First-principles data

barylite (BaBe₂Si₂O₇) (space group Pnma), T = 600 K; r2SCAN meta-GGA; ω at 50% κph accumulation (100 nm grains): 185 1/cm; ω at 90% κph accumulation (100 nm grains): 564 1/cm
CrPSe₃S (space group C2/m), T = 600 K; r2SCAN+rVV10; ω at 50% κph accumulation (100 nm grains): 43 1/cm; ω at 90% κph accumulation (100 nm grains): 103 1/cm
SrZnPdF₆ (space group P312), T = 300 K; r2SCAN meta-GGA; ω at 50% κph accumulation (100 nm grains): 54 1/cm; ω at 90% κph accumulation (100 nm grains): 130 1/cm
Ti3O3N2 (space group Cmc21), at 600 K; r2SCAN meta-GGA; ω at 50% κph accumulation (100 nm grains): 98 1/cm; ω at 90% κph accumulation (100 nm grains): 352 1/cm
Tl₂PdCl₆ (space group Fm3̄m), T = 300 K; r2SCAN+rVV10; ω at 50% κph accumulation (100 nm grains): 27 1/cm; ω at 90% κph accumulation (100 nm grains): 162 1/cm
InRhF6 (space group R-3), at 600 K; r2SCAN meta-GGA; ω at 50% κph accumulation (100 nm grains): 63 1/cm; ω at 90% κph accumulation (100 nm grains): 150 1/cm
Ba2Ca2BiPO (space group I4mm), at 600 K; r2SCAN+rVV10; ω at 50% κph accumulation (100 nm grains): 50 1/cm; ω at 90% κph accumulation (100 nm grains): 219 1/cm
Cd₃BeO₄ (space group Pmn2₁), T = 300 K; r2SCAN meta-GGA; ω at 50% κph accumulation (100 nm grains): 56 1/cm; ω at 90% κph accumulation (100 nm grains): 129 1/cm